First-principles data

La<sub>2</sub>PI<sub>2</sub> (#164) was studied in r²SCAN+rVV10, where its E<sub>hull</sub> equals 0.0 meV atom⁻¹, its cohesive energy of the solid equals 4.81 eV/atom, its N(E<sub>F</sub>) equals 0.35 per eV per atom, its band value of the electronic specific heat coefficient equals 4.20 mJ/(mol K²), its density equals 5.29 g/cc and its heat of formation with spin-orbit effects included equals -1.819 eV/atom.
Within r²SCAN, Mg<sub>3</sub>Ru<sub>2</sub>Ga<sub>3</sub> (#189) is found to have an E<sub>hull</sub> of 99 meV atom⁻¹, a cohesive energy of the solid of 3.48 eV/atom, a N(E<sub>F</sub>) of 0.50 per eV per atom, a band value of the electronic specific heat coefficient of 9.44 mJ/(mol K²) and a density of 6.16 g/cc.
Hf<sub>3</sub>PtAl<sub>3</sub>Si<sub>2</sub> (#189) was studied in r²SCAN, where its E<sub>hull</sub> equals 98 meV atom⁻¹, its cohesive energy of the solid equals 5.74 eV/atom, its N(E<sub>F</sub>) equals 0.71 per eV per atom, its band value of the electronic specific heat coefficient equals 14.94 mJ/(mol K²), its density equals 9.62 g/cc and its heat of formation with spin-orbit effects included equals -0.756 eV/atom.
Within r²SCAN, TiTaSn (I4/mmm) is found to have an E<sub>hull</sub> of 44 meV atom⁻¹, a cohesive energy of the solid of 5.53 eV/atom, a N(E<sub>F</sub>) of 0.51 per eV per atom, a band value of the electronic specific heat coefficient of 3.60 mJ/(mol K²), a density of 9.88 g/cc and a heat of formation with spin-orbit effects included of -0.232 eV/atom.
TaNb2Ru5 (Pbam) was studied in r²SCAN, where its E<sub>hull</sub> equals 0.0 meV atom⁻¹, its cohesive energy of the solid equals 6.87 eV/atom, its N(E<sub>F</sub>) equals 0.36 per eV per atom, its band value of the electronic specific heat coefficient equals 6.72 mJ/(mol K²), its density equals 11.87 g/cc and its heat of formation with spin-orbit effects included equals -0.334 eV/atom.
Within r²SCAN, Gd<sub>5</sub>Si<sub>4</sub> (#62) is found to have an E<sub>hull</sub> of 0.0 meV atom⁻¹, a cohesive energy of the solid of 5.13 eV/atom, a N(E<sub>F</sub>) of 0.35 per eV per atom, a band value of the electronic specific heat coefficient of 7.29 mJ/(mol K²) and a density of 6.91 g/cc. As measured, it has a density of 7.062 g/cm³ (X-ray).
MnAg2Au8 (C2/m) was studied in r²SCAN, where its E<sub>hull</sub> equals 5 meV atom⁻¹, its cohesive energy of the solid equals 3.43 eV/atom, its N(E<sub>F</sub>) equals 0.28 per eV per atom, its band value of the electronic specific heat coefficient equals 7.2 mJ/(mol K²), its density equals 16.13 g/cc and its heat of formation with spin-orbit effects included equals -0.123 eV/atom.
Ag<sub>3</sub>Te<sub>2</sub>Se<sub>4</sub> (#12) was studied in r²SCAN+rVV10, where its E<sub>hull</sub> equals 61 meV atom⁻¹, its cohesive energy of the solid equals 2.83 eV/atom, its N(E<sub>F</sub>) equals 0.32 per eV per atom, its band value of the electronic specific heat coefficient equals 6.75 mJ/(mol K²), its density equals 6.61 g/cc and its heat of formation with spin-orbit effects included equals -0.016 eV/atom.
Within r²SCAN, BaIrPdGe<sub>2</sub> (#119) is found to have an E<sub>hull</sub> of 47 meV atom⁻¹, a cohesive energy of the solid of 4.87 eV/atom, a N(E<sub>F</sub>) of 0.48 per eV per atom, a band value of the electronic specific heat coefficient of 5.65 mJ/(mol K²), a density of 8.74 g/cc and a heat of formation with spin-orbit effects included of -0.654 eV/atom.
Within r²SCAN, NbCoNi2 (Amm2) is found to have an E<sub>hull</sub> of 13 meV atom⁻¹, a cohesive energy of the solid of 5.31 eV/atom, a N(E<sub>F</sub>) of 0.26 per eV per atom, a band value of the electronic specific heat coefficient of 2.44 mJ/(mol K²) and a density of 9.34 g/cc.
Within r²SCAN, LaMgIn<sub>5</sub> (#123) is found to have an E<sub>hull</sub> of 33 meV atom⁻¹, a cohesive energy of the solid of 2.87 eV/atom, a N(E<sub>F</sub>) of 0.36 per eV per atom, a band value of the electronic specific heat coefficient of 5.88 mJ/(mol K²) and a density of 6.49 g/cc.
Within r²SCAN, Zr<sub>3</sub>ZnO (#63) is found to have an E<sub>hull</sub> of 0.0 meV atom⁻¹, a cohesive energy of the solid of 5.61 eV/atom, a N(E<sub>F</sub>) of 0.63 per eV per atom, a band value of the electronic specific heat coefficient of 7.35 mJ/(mol K²) and a density of 6.96 g/cc.